Task: estimate the DFT-r2SCAN result for phoenicochroite (CrPb$_2$O$_5$).
Answer: Pb RMS displacement per axis at 298 K 0.129 Å, Cr RMS displacement per axis at 298 K 0.117 Å and O RMS displacement per axis at 298 K 0.161 Å